- Al2VO3(OH)3 in P212121: r2SCAN+U+rVV10 (remark: the magnetic order is undecided) M$_{tot}$ per f.u. 0.00 μ_B
- FeNi3B4 in Amm2: GGA-PBE (remark: another spin order may be lower) total spin moment 0.96 μB per formula unit